DFT results

Pb2SeS [C2/m] by DFT-PBEsol -> volume of the unit cell 432.4 Å³, number of formula units Z 4
ordered TiSiTe0.5Se0.5 [P4mm] by DFT-PBEsol -> volume of the unit cell 103.7 Å³, number of atoms in the cell 6, volume per atom 17.29 Å³
Al2InGa3As6 [Cm] by GFN1-xTB (tight binding) -> volume of the unit cell 558.6 Å³, number of atoms in the cell 24
Tl2ReCl2Br4 [C2/m] by hybrid DFT (HSE06) (remark: not the ground state) -> volume of the unit cell (18 atoms) 565.3 Å³